Computed values

Task: estimate the DFT (PBEsol) result for CoMn2 (space group I4/mmm).
Answer: smallest principal value of the phonon-limited resistivity tensor at room temperature 20.62 μΩ·cm, abs(mean current spin polarization), e–ph scattering only 0.00 % and max. current spin polarization P_max over all directions (e–ph scattering only) 0.00 %

Q: What does DFT (PBEsol) give for Ni3Si (space group Pm-3m)?
A: The smallest principal value of the phonon-limited resistivity tensor at room temperature is 35.72 μΩ·cm, the ρ_max/ρ_min over crystal directions is 1.00, the ρph(77 K) from Ziman's resistivity formula is 4.91 μΩ·cm, the temperature coefficient of resistivity (TCR) due to electron-phonon scattering at room temperature is 0.377 % per K, the Drude transport lifetime τtr at room temperature is 41.3 fs and the unscreened plasma energy ħω_p calculated with the PBEsol functional is 1.82 eV.

Q: What does DFT (r2SCAN) give for MoGeSi (space group P4/nmm)?
A: The smallest principal value of the phonon-limited resistivity tensor at room temperature is 16.10 μΩ·cm, the ρ_max/ρ_min over crystal directions is 1.41, the electrical resistivity due to phonon scattering at 77 K, calculated with Ziman's formula and the r2SCAN functional is 1.67 μΩ·cm, the temperature coefficient of resistivity (TCR) due to electron-phonon scattering at room temperature, calculated with r2SCAN is 0.412 % per K, the τ_Drude (300 K, r2SCAN) is 50.9 fs and the unscreened plasma frequency ωp from the r²SCAN functional is 2.19 eV.

Task: estimate the DFT (PBEsol) result for Al2Zn15Y2 (space group R-3m).
Answer: smallest principal value of the phonon-limited resistivity tensor at room temperature 12.16 μΩ·cm, ρ_max/ρ_min over crystal directions 1.51, ρph(77 K) from Ziman's resistivity formula 2.63 μΩ·cm, temperature coefficient of resistivity (TCR) due to electron-phonon scattering at room temperature 0.358 % per K, Drude transport lifetime τtr at room temperature 17.4 fs and unscreened plasma energy ħω_p calculated with the PBEsol functional 4.24 eV